DFT results

ordered Hf0.25Ti0.75Si2 (Amm2)
functional: GGA-PBEsol
volume of the unit cell (24 atoms): 348.1 Å³
volume per atom: 14.50 Å³

Mg2Cd5Se2Te5 (R3m)
functional: GGA-PBEsol
volume of the unit cell (hexagonal axes, 42 atoms): 1342 Å³
volume per atom: 31.96 Å³